DFT results

Formula  Space group  Theory  Result
Na8Se3S  Pm-3m  PBEsol  unit cell volume 300.0 Å³; number of formula units Z 1
Ba6AsSe2Cl3  C2/m  r2SCAN+rVV10  unit cell volume 817.7 Å³; number of atoms in the cell 24; volume per atom 34.07 Å³
Sn3PbS3Se  Pmmm  r2SCAN  unit cell volume (Z = 1) 205.1 Å³; volume per atom 25.64 Å³
BeThO3  Pm-3m  r2SCAN  unit cell volume 48.30 Å³; number of formula units Z 1
SrIrZn  P-6m2  PBEsol  unit cell volume (3 atoms) 66.61 Å³
Sr4Cd4SiGe3  I4mm  PBEsol  unit cell volume 607.2 Å³; number of atoms in the cell 24
Zn3Se2Te  P-3m1  PBEsol  unit cell volume (Z = 1) 118.5 Å³
HfTi3O5  P3  r2SCAN+U  unit cell volume 310.5 Å³; number of atoms in the cell 27